Computed values

[r2SCAN meta-GGA] K2Pt(CO3)2 [C2/m]: mean Bader charge (K) = 0.88 e, mean Bader charge (Pt) = 0.91 e, mean Bader charge (C) = 2.33 e, mean Bader charge (O) = -1.22 e
[r2SCAN meta-GGA] tetragonal CuAuAl2Se4 [I-42m]: bulk modulus = 70 GPa
[r2SCAN meta-GGA] triclinic Cs2Li2GeO4 [P-1]: bulk over shear modulus = 1.98, longitudinal sound speed = 3.81 km/s, transverse sound speed = 2.10 km/s, mean sound speed = 2.34 km/s, Debye temperature = 272 K, minimum lattice thermal conductivity = 0.68 W/(m K)
[r²SCAN+rVV10] trigonal BaCd2SbP [P3m1]: interband ε2 (0.5 eV) = 1.5, interband ε2 (0.75 eV) = 2.3, interband ε2 (1 eV) = 1.9, interband ε2 (1.25 eV) = 1.7, interband ε2 (1.5 eV) = 2.2, interband ε2 (2 eV) = 9.9
[r²SCAN+rVV10 shifted to the HSE06 gap] monoclinic MgMnSb2S4Br2 [C2/m]: calculated onset above band gap = 0.22 eV, onset of direct absorption at 10 per μm = 3.06 eV, direct absorption at 589 nm = 0.00 per μm, efficiency of an ideal solar cell 0.5 μm thick by direct absorption = 10.5 %
[r²SCAN+U shifted to the HSE06 gap] Zn2CoAsO6 [C2/c]: refractive index at 589 nm (perpendicular to the bc plane) = 2.03, refractive index at 589 nm (along b) = 2.14, refractive index at 589 nm (along c) = 2.18
[r²SCAN+rVV10] orthorhombic Cs2Pd3Se4 [Fmmm]: field gradient Vzz (Cs) = -5.90 ×10²¹ V/m², field gradient's asymmetry (Cs) = 0.59, quadrupole coupling size (Cs) = 0.489 MHz, highest NQR line (Cs) = 0.101 MHz, field gradient Vzz (Se) = -1.18 ×10²¹ V/m², field gradient's asymmetry (Se) = 0.91
[r2SCAN meta-GGA] orthorhombic CuGe2SiAs4 [Fmm2]: states at the Fermi level = 0.24 per eV per atom